With LDA, we obtain for Ca2AsI (P3m1, trigonal) a volume of the conventional unit cell (4 atoms) of 128.2 Å³.
Calculations on Ni2Cu3 (P-3m1, trigonal) with MACE-MPA-0 (machine-learned potential) yield a volume of the conventional unit cell of 65.41 Å³, a number of formula units Z of 1 and a volume per atom of 13.08 Å³.
With r2SCAN, we obtain for HfSc3Ge4Sb4 (I4mm) a volume of the conventional unit cell of 510.7 Å³ and a number of formula units Z of 2.
Calculations on Ag5Al4 (P-1, triclinic) with r2SCAN yield a volume of the conventional unit cell (Z = 1) of 147.6 Å³ and a volume per atom of 16.40 Å³.
Calculations on Mg2Rh4AlSi (P4/mmm, tetragonal) with r2SCAN yield a volume of the conventional unit cell of 107.5 Å³ and a number of formula units Z of 1.
Calculations on wurtzite lithium chloride with LDA yield a volume of the conventional unit cell of 76.36 Å³ and a number of atoms in the cell of 4.
With WC, we obtain for Ni2MgSn (Fm-3m) a volume of the conventional unit cell of 228.1 Å³ and a number of atoms in the cell of 16.
With SevenNet-0 (machine-learned potential), we obtain for Hf2Se3 (C2/m, monoclinic) a volume of the conventional unit cell (Z = 4) of 450.1 Å³.
With r2SCAN, we obtain for RbO3Br (R3m, rhombohedral) a volume of the conventional unit cell (hexagonal axes) of 268.2 Å³, a number of atoms in the cell of 15 and a volume per atom of 17.88 Å³.
Calculations on BaLaNi2Bi2 (P-3m1, trigonal) with HSE06 yield a volume of the conventional unit cell of 163.1 Å³ and a number of atoms in the cell of 6.
With r2SCAN, we obtain for Sr2Ir2SnC (Immm) a volume of the conventional unit cell of 279.7 Å³ and a number of atoms in the cell of 12.
With PET-MAD-S 1.6+D3(BJ) (machine-learned potential), we obtain for ScInN2 (R3m, rhombohedral) a volume of the conventional unit cell (hexagonal axes) of 179.1 Å³ and a number of formula units Z of 3.
Calculations on Li5AsO (C2/c) with r2SCAN+rVV10 yield a volume of the conventional unit cell (56 atoms) of 691.6 Å³ and a volume per atom of 12.35 Å³.
Calculations on PbBiSbSe4 (R3m, rhombohedral) with LDA yield a volume of the conventional unit cell (hexagonal axes, 21 atoms) of 574.6 Å³.
Calculations on vanadium antimonate (Cmmm, orthorhombic) with r2SCAN+U yield a volume of the conventional unit cell (Z = 2) of 132.4 Å³.
With N12, we obtain for Zn4S3Te (Cm) a volume of the conventional unit cell of 340.8 Å³, a number of formula units Z of 2 and a volume per atom of 21.30 Å³.